DFT results

Within r2SCAN meta-GGA, Cd5Hg2S7 (R3m) is found to have a volume of the unit cell (hexagonal axes) of 1077 Å³ and a number of atoms in the cell of 42. NiZnSi (P42/mmc) was studied in TM, where its volume of the unit cell (Z = 2) equals 81.68 Å³. Within r2SCAN meta-GGA, BaEr3Co7Si7 (P4/nmm) is found to have a volume of the unit cell of 577.8 Å³ and a number of formula units Z of 2. YCoB2 (Pnma) was studied in r2SCAN meta-GGA, where its volume of the unit cell equals 183.5 Å³ and its number of atoms in the cell equals 16. Within TPSS, MgLaAg2 (R-3m) is found to have a volume of the unit cell (hexagonal axes, Z = 3) of 284.2 Å³. Within r2SCAN meta-GGA, V2WSi6 (C222) is found to have a volume of the unit cell of 230.6 Å³, a number of atoms in the cell of 18 and a volume per atom of 12.81 Å³. K2Mg[B6O7(OH)6]2·4H2O (P-1) was studied in r2SCAN meta-GGA, where its volume of the unit cell (Z = 1) equals 593.5 Å³. Sc3GaN4 (P4/mmm) was studied in SevenNet-0 (machine-learned potential), where its volume of the unit cell (8 atoms) equals 88.33 Å³ and its volume per atom equals 11.04 Å³. Hg7InS6Cl5 (P-1) was studied in revTPSS, where its volume of the unit cell equals 1009 Å³, its number of formula units Z equals 2 and its volume per atom equals 26.55 Å³. Within DFT (PBEsol), Pt3Pd4 (R3) is found to have a volume of the unit cell (hexagonal axes, 21 atoms) of 309.1 Å³ and a volume per atom of 14.72 Å³. Within PET-OMAD-S (machine-learned potential), AuGaClBr3 (P1) is found to have a volume of the unit cell (6 atoms) of 205.3 Å³ and a volume per atom of 34.21 Å³. Y2PdInGe4 (P4/mmm) was studied in DFT (PBE), where its volume of the unit cell equals 162.4 Å³ and its number of atoms in the cell equals 8.